DFT results

| compound | symmetry | method | result |
|---|---|---|---|
| orthorhombic ZrTaCo₂ | Cmcm, No. 63 | GGA-PBEsol | cell volume (16 atoms) 238.6 Å³ |
| SrYB2O6 | R-3 | WC | cell volume (hexagonal axes) 395.3 Å³; number of formula units Z 3 |
| monoclinic MnPd₆Ga₂ | C2/m, No. 12 | r²SCAN | cell volume 264.2 Å³; number of atoms in the cell 18 |
| Ag2MgSnS4 | P-42m | r²SCAN | cell volume 190.9 Å³; number of formula units Z 1 |
| NpCr2Si2C | P4/mmm | r²SCAN | cell volume (6 atoms) 84.66 Å³ |
| L21 TbCu₂In | - | r²SCAN | cell volume (Z = 4) 286.6 Å³ |
| hexagonal Co₆HfSiGe₅ | P6mm, No. 183 | GGA-PBEsol | cell volume 162.9 Å³; number of formula units Z 1 |
| orthorhombic Zr₂Co₂Li | Immm, No. 71 | PET-OMat-S (machine-learned potential) | cell volume (Z = 2) 157.1 Å³; volume per atom 15.71 Å³ |
| CuPt-ordered InAlP2 | R3m | PET-MAD-S 1.6 (machine-learned potential) | cell volume (hexagonal axes) 276.4 Å³; number of formula units Z 3; volume per atom 23.03 Å³ |
| cubic CaF₂ | - | SCAN | cell volume 158.8 Å³; number of formula units Z 4 |
| GaBPSb | I212121 | MS-PBEl | cell volume (16 atoms) 305.6 Å³; volume per atom 19.10 Å³ |
| trigonal Sn₂Si₆C₇Ge | P3m1, No. 156 | MACE-MPA-0 (machine-learned potential) | cell volume (Z = 1) 209.9 Å³ |
| orthorhombic Ta₂VCN₂ | Ama2, No. 40 | r²SCAN | cell volume (Z = 4) 262.1 Å³ |
| trigonal ordered Hg₀.₅Cd₀.₅Se | P3m1, No. 156 | PET-OMAD-S (machine-learned potential) | cell volume 227.9 Å³; number of atoms in the cell 8; volume per atom 28.48 Å³ |
| cubic Zr₄Co₇Ge₆ | Im3̄m, No. 229 | SevenNet-0 (machine-learned potential) | cell volume 492.6 Å³; number of formula units Z 2 |
| monoclinic Ag₂SeS₃Ta₂O₁₄ | Pm, No. 6 | r²SCAN+D3(BJ) | cell volume 299.9 Å³; number of formula units Z 1; volume per atom 13.63 Å³ |